Calculated properties

PBEsol run on GaAs, -4.5% isotropic strain within the (111) plane (remark: doubtful) finished: strain along the (111) plane normal = 2.229 %